Simulation summary

optB86b-vdW gives rhombohedral In2BiS in R-3m a volume of the unit cell (hexagonal axes) of 319.4 Å³ and a number of atoms in the cell of 12.
MACE-MPA-0 (machine-learned potential) predicts that IrAl2 in P4/mmm has a unit cell volume of 51.04 Å³ and a number of atoms in the cell of 3.
r2SCAN predicts that monoclinic Ir2Ag5 in C2/m has a unit cell volume of 231.3 Å³, a number of atoms in the cell of 14 and a volume per atom of 16.52 Å³.
r2SCAN gives orthorhombic Ag4AlGa in Pmc21 a cell volume of 200.0 Å³, a number of formula units Z of 2 and a volume per atom of 16.66 Å³.
r²SCAN+rVV10 predicts that monoclinic RbBaInI4 in Cc has a unit-cell volume (28 atoms) of 1165 Å³.
PBEsol gives Mn4GaAl5 in C2/m a volume of the unit cell of 282.9 Å³, a number of formula units Z of 2 and a volume per atom of 14.14 Å³.
PET-OMAD-S (machine-learned potential) gives tetragonal Cd2STe in I-42d a unit cell volume of 465.2 Å³ and a number of formula units Z of 4.
r²SCAN+rVV10 gives monoclinic CsGeI2Br in Cm a unit cell volume (10 atoms) of 396.4 Å³.
PET-OMat-S (machine-learned potential) gives Ta3W2 in I4/mmm a unit cell volume of 173.1 Å³ and a number of formula units Z of 2.
r²SCAN+rVV10 predicts that cubic RbRu(CN)3 in Fm-3m has a cell volume V (64 atoms) of 1108 Å³.
PET-OMAD-S (machine-learned potential) gives orthorhombic HfSiC2 in Pmc21 a unit cell volume of 99.65 Å³ and a number of formula units Z of 2.
r²SCAN+rVV10 predicts that orthorhombic CsKHgGe in Pnma has a unit cell volume of 580.5 Å³ and a number of atoms in the cell of 16.
PET-OMat-S (machine-learned potential) predicts that monoclinic Ag2SrSnS4 in C2/m has a unit cell volume (Z = 2) of 358.3 Å³.
HSE06 predicts that monoclinic ScAgSe2 in C2/m has a unit cell volume (16 atoms) of 381.8 Å³ and a volume per atom of 23.86 Å³.
PBE+D3 predicts that mixed-valence perovskite CsAuCl3 has a cell volume of 604.4 Å³ and a number of atoms in the cell of 20.
r²SCAN+rVV10 gives L21 ScPd2Ga a unit cell volume (16 atoms) of 251.7 Å³.